DFT results

Q: What does r2SCAN+rVV10 give for rock-salt HfN (space group Fm-3m)?
A: The volume of the unit cell (Z = 4) is 92.00 Å³ and the volume per atom is 11.50 Å³.

Q: What does DFT-PBEsol give for Ga4ScAl3O12 (space group P1)?
A: The volume of the unit cell is 208.5 Å³, the number of atoms in the cell is 20 and the volume per atom is 10.42 Å³.